Pt$_6$VTa [Cmmm, No. 65], (001) in-plane biaxial strain of +2.4%, no out-of-plane cell relaxation; PET-OMat-S (machine-learned potential); softest optical mode frequency at q = 0 (negative if unstable) 41.20 1/cm
NaK$_2$H$_2$F [Cm, No. 8], (001) plane strained biaxially by -2.4%; DFT (PBEsol); softest optical mode frequency at q = 0 (negative if unstable) 57.01 1/cm; average high-frequency dielectric constant 2.649; polarization-averaged long-wavelength refractive index 1.628
ZnVSrF$_6$ [P312, No. 149]; DFT (PBEsol); softest optical mode frequency at q = 0 (negative if unstable) 91.30 1/cm
2H-CrS$_2$; r2SCAN+D3(BJ); softest optical mode frequency at q = 0 (negative if unstable) 26.04 1/cm
WV$_6$Ge [Pm-3, No. 200]; DFT (PBEsol); softest optical mode frequency at q = 0 (negative if unstable) 124.6 1/cm; electron-phonon coupling strength λ 0.508; electronic mean free path ℓ at 300 K 2.212 nm
Ti4InMgC2 [P-6m2]; PET-MAD-S 1.6 (machine-learned potential); softest optical mode frequency at q = 0 (negative if unstable) 76.94 1/cm
RbCsTe$_2$ [Pmc2$_1$, No. 26], (001) plane strained biaxially by +2%; hybrid DFT (HSE06); softest optical mode frequency at q = 0 (negative if unstable) 26.24 1/cm
VTi$_2$ [Cmcm, No. 63]; MACE-MPA-0 (machine-learned potential); softest optical mode frequency at q = 0 (negative if unstable) 12.71 1/cm
PbRhTiLi [F-43m, No. 216], uniaxial strain ∥ [001]: +1%, transverse dimensions constant; DFT (PBEsol); softest optical mode frequency at q = 0 (negative if unstable) 160.9 1/cm; average high-frequency dielectric constant 23.02; polarization-averaged long-wavelength refractive index 4.798
Zn5S3Te2 [I-4m2]; DFT (PBEsol); softest optical mode frequency at q = 0 (negative if unstable) 43.31 1/cm
GaZn$_2$V [P4/mmm, No. 123]; DFT (PBEsol); softest optical mode frequency at q = 0 (negative if unstable) 159.8 1/cm; basal-plane resistivity due to electron-phonon scattering at 300 K 7.945 μΩ·cm; c-axis resistivity due to electron-phonon scattering at 300 K 8.703 μΩ·cm; electron-phonon coupling strength λ 0.109; electronic mean free path ℓ at 300 K 21.21 nm
stannite CdCu$_2$GeSe$_4$; DFT (r2SCAN); softest optical mode frequency at q = 0 (negative if unstable) 46.85 1/cm; average lattice thermal conductivity at 300 K 4.336 W/(m K); in-plane (⊥ c) lattice thermal conductivity at 300 K 4.519 W/(m K); lattice thermal conductivity in the c direction at 300 K 3.970 W/(m K); mean κ$_{lat}$ of the monoisotopic crystal at T = 300 K 4.382 W/(m K)
Ni$_5$Nb [Cmmm, No. 65]; DFT (PBEsol); softest optical mode frequency at q = 0 (negative if unstable) 163.4 1/cm
CdAg$_2$GeS$_4$ [I-42m, No. 121], with the lattice vectors of Ag$_2$CdSnS$_4$; PET-MAD-S 1.6+D3(BJ) (machine-learned potential); softest optical mode frequency at q = 0 (negative if unstable) 41.42 1/cm
ZrSc$_4$O$_4$ [I4/m, No. 87]; DFT (PBEsol); softest optical mode frequency at q = 0 (negative if unstable) 176.6 1/cm; basal-plane resistivity due to electron-phonon scattering at 300 K 29.19 μΩ·cm; c-axis resistivity due to electron-phonon scattering at 300 K 55.86 μΩ·cm; electron-phonon coupling strength λ 0.549; electronic mean free path ℓ at 300 K 3.902 nm
InZnV$_4$N$_2$ [P-6m2, No. 187]; SevenNet-0 (machine-learned potential); softest optical mode frequency at q = 0 (negative if unstable) 48.71 1/cm
cristobalite-type BAsO$_4$; DFT (PBEsol); softest optical mode frequency at q = 0 (negative if unstable) 203.3 1/cm; average lattice thermal conductivity at 300 K 34.88 W/(m K); in-plane (⊥ c) lattice thermal conductivity at 300 K 36.49 W/(m K); lattice thermal conductivity in the c direction at 300 K 31.65 W/(m K); mean κ$_{lat}$ of the monoisotopic crystal at T = 300 K 34.96 W/(m K)
BaSr$_4$S$_5$ [I4/mmm, No. 139]; DFT (PBEsol); softest optical mode frequency at q = 0 (negative if unstable) 46.42 1/cm; average high-frequency dielectric constant 4.884; average lattice thermal conductivity at 300 K 5.853 W/(m K); in-plane (⊥ c) lattice thermal conductivity at 300 K 6.646 W/(m K); mean κ$_{lat}$ of the monoisotopic crystal at T = 300 K 5.885 W/(m K); polarization-averaged long-wavelength refractive index 2.210
MoCdSr$_2$O$_6$ [I4/m, No. 87]; r2SCAN+D3(BJ); softest optical mode frequency at q = 0 (negative if unstable) -77.64 1/cm; average high-frequency dielectric constant 4.722; polarization-averaged long-wavelength refractive index 2.173; Δn (n$_e$ − n$_o$) 0.001
MgScTiCSn [Pmmm, No. 47], uniaxial strain ∥ [010]: +2.25%, transverse dimensions constant; DFT (PBEsol); softest optical mode frequency at q = 0 (negative if unstable) 121.3 1/cm
Si$_9$C [R3m, No. 160]; DFT (r2SCAN); softest optical mode frequency at q = 0 (negative if unstable) 88.69 1/cm
Ni$_2$B [I4/mcm, No. 140], at 8 GPa; SOGGA; softest optical mode frequency at q = 0 (negative if unstable) 180.5 1/cm
Ti$_2$P$_2$TeSe [Imm2, No. 44]; PET-OMat-S (machine-learned potential); softest optical mode frequency at q = 0 (negative if unstable) 113.9 1/cm
SnNiLuLi [F-43m, No. 216], (001) plane strained biaxially by -2%; hybrid DFT (HSE06); softest optical mode frequency at q = 0 (negative if unstable) 141.1 1/cm